Calculated properties

[SevenNet-0 (machine-learned potential)] Pb3Se2Te (#164), (11-20) facet, 8.8 Å thick film: surface energy σ = 0.21 J m-2
[r²SCAN] BaSr2BiF4 (barium strontium bismuth fluoride) (#123), (100) facet: surface energy σ = 0.54 J m-2
[r²SCAN] Pr5Co19B6 (praseodymium cobalt boride) (#191), (0001) facet: surface energy σ = 1.88 J m-2
[r²SCAN] Hf2Ge (I4/mcm), (100) surface, 6.5 Å film: surface energy σ = 2.57 J m-2